DFT results

| crystal | space group | theory | result |
|---|---|---|---|
| zirconium trisulphide | No. 11 | r2SCAN+rVV10 with HSE06 band edges | p-type pinning energy E$_{pin}$(p) − E$_{VBM}$ -0.32 eV; n-type pinning energy below the conduction band minimum -0.71 eV |
| ordered Mg$_{0.5}$Zn$_{0.5}$O | No. 156 | r2SCAN with HSE06 band edges | p-type pinning energy E$_{pin}$(p) − E$_{VBM}$ 0.22 eV; n-type pinning energy below the conduction band minimum -1.26 eV |
| antiperovskite Mg$_{3}$BiN | - | r2SCAN with HSE06 band edges | p-type pinning energy E$_{pin}$(p) − E$_{VBM}$ -0.07 eV; n-type pinning energy below the conduction band minimum -0.33 eV |
| In$_{6}$TeO$_{12}$ | No. 148 | r2SCAN with HSE06 band edges | p-type pinning energy E$_{pin}$(p) − E$_{VBM}$ 1.62 eV; n-type pinning energy below the conduction band minimum -0.89 eV |
| CdZn3S4 | P-43m | r2SCAN with HSE06 band edges | p-type pinning energy E$_{pin}$(p) − E$_{VBM}$ -0.16 eV; n-type pinning energy below the conduction band minimum -0.09 eV |
| NaYRuH6 | F-43m | r2SCAN with HSE06 band edges | p-type pinning energy E$_{pin}$(p) − E$_{VBM}$ 2.81 eV; n-type pinning energy below the conduction band minimum -0.10 eV |
| Sc$_{2}$TeS$_{2}$ | No. 71 | r2SCAN+rVV10 with HSE06 band edges | p-type pinning energy E$_{pin}$(p) − E$_{VBM}$ 0.43 eV; n-type pinning energy below the conduction band minimum -0.24 eV |
| Al$_{17}$O$_{21}$N$_{3}$ | No. 1 | r2SCAN with HSE06 band edges | p-type pinning energy E$_{pin}$(p) − E$_{VBM}$ 3.18 eV; n-type pinning energy below the conduction band minimum 1.50 eV |
| ordered AgIn$_{0.5}$Al$_{0.5}$Se$_{2}$ | No. 82 | r2SCAN+rVV10 with HSE06 band edges | p-type pinning energy E$_{pin}$(p) − E$_{VBM}$ 0.10 eV; n-type pinning energy below the conduction band minimum 0.35 eV |
| PbC$_{12}$N$_{4}$H$_{10}$Br$_{2}$ | No. 2 | r2SCAN+rVV10 with HSE06 band edges | p-type pinning energy E$_{pin}$(p) − E$_{VBM}$ 1.29 eV |
| CuZn2InSe4 | I-42m | r2SCAN with HSE06 band edges | p-type pinning energy E$_{pin}$(p) − E$_{VBM}$ 0.28 eV; n-type pinning energy below the conduction band minimum 0.17 eV |
| Cu2ZnGeTe4 | I-4 | r2SCAN+rVV10 with HSE06 band edges | p-type pinning energy E$_{pin}$(p) − E$_{VBM}$ -0.14 eV; n-type pinning energy below the conduction band minimum 0.25 eV |